Simulation summary

Task: estimate the r2SCAN+rVV10 result for orthorhombic Y-Au-Ni compound YAuNi (Imma) (on the lattice of YPtNi).
Answer: density of states within about 0.2 eV of the Fermi energy 0.575 states/eV per atom

Q: What does r2SCAN+U give for TlNpBr5 (C2/c)?
A: The computed direct band gap is 1.57 eV and the computed band gap with SOC is 1.44 eV.

Task: estimate the r²SCAN result for the (100) surface of orthorhombic titanium beryllium silicide (TiBeSi) (Pnma).
Answer: work function Φ 3.98 eV

Task: estimate the r²SCAN result for tetragonal CaRu₂GeSi (I4mm).
Answer: unscreened Drude plasma energy 2.96 eV, lowest of the three principal unscreened plasma energies 2.04 eV, position of the lowest plasmon resonance 19.23 eV, solar absorptivity of the opaque material 50 %, visible light transmission (VLT) through a 10 nm film 32 % and hyperbolic bandwidth 0.00 eV